{"compound": "AlPSe2S2", "space_group": "P1", "method": "r²SCAN+rVV10", "unit-cell volume (6 atoms) [Å³]": 144.1, "volume per atom [Å³]": 24.02}
{"compound": "GaNbNi4", "space_group": "P-1", "method": "BEEF-vdW", "unit-cell volume (6 atoms) [Å³]": 76.17}
{"compound": "Pb2ZrO4", "space_group": "I4/mmm", "method": "MS1", "volume of the conventional unit cell (Z = 2) [Å³]": 221.7}
{"compound": "O4TiZn2", "space_group": "Imma", "method": "r²SCAN", "unit cell volume [Å³]": 302.1, "number of formula units Z": 4}